| Compound | Symmetry | System | Functional | Result |
|---|---|---|---|---|
| Al1 Cu1 | R-3m | +2.4% [0001] uniaxial strain, lateral dimensions fixed | EAM (force field) | lowest optical phonon at the zone centre (negative if imaginary) 156.5 cm⁻¹ |
| Ca1 Cu4 P2 | P4_2/mnm | - | a learned potential, at 300 K with vibrations, on a structure that the potential relaxed and DFT didn't | volume at 300 K with vibrations by a learned potential 14.53 Å³ per atom |
| Mn24 Na5 O48 | P4/m | - | r²SCAN | volume 11 Å³/atom |
| antifluorite Rb2Se | Fm-3m | - | HSE06 | calculated least direct gap 3.06 eV |